Simulation summary

When Li4Ni2GaGe2 in P3m1 is calculated with r2SCAN, the unit-cell volume is 113.9 Å³, the number of formula units Z is 1 and the volume per atom is 12.66 Å³.